We ran r²SCAN on Ga1 In1 S3 in P6₁ and found that its conventional cell volume is 718.5 Å³ and its number of formula units Z is 6.
We ran PBE on Ge1 O8 Si1 W2 in Cmm2 and found that its unit cell volume is 243.6 Å³, its number of formula units Z is 2 and its volume per atom is 10.15 Å³.
We ran r²SCAN on Cs4HgGa2SiTe8 in Cc and found that its conventional cell volume is 2632 Å³ and its number of formula units Z is 4.
We ran PBEsol on Cd1 Mg2 Te4 Zn1 in I4̄2m and found that its conventional cell volume is 1029 Å³ and its number of formula units Z is 4.
When Au2PbHfO4 in P-3m1 is calculated with PBEsol, the cell volume (8 atoms) is 129.4 Å³ and the volume per atom is 16.17 Å³.
When Fe1 La1 O3 in Imma is calculated with PBEsol, the unit cell volume is 223.5 Å³, the number of atoms in the cell is 20 and the volume per atom is 11.17 Å³.
We ran r2SCAN+rVV10 on Ba1 Pd1 Te3 Th1 in Cmcm and found that its unit-cell volume (24 atoms) is 762.7 Å³.
When Au3 Rb1 Se2 in P3̄m1 is calculated with PBE, the conventional cell volume is 192.7 Å³, the number of formula units Z is 1 and the volume per atom is 32.12 Å³.